[rSCAN] WC-type chromium monocarbide: unit cell volume = 16.32 Å³, number of atoms in the cell = 2, volume per atom = 8.158 Å³
[DFT (r2SCAN)] LaFe4Sn6 in I-42m: conventional cell volume (22 atoms) = 465.1 Å³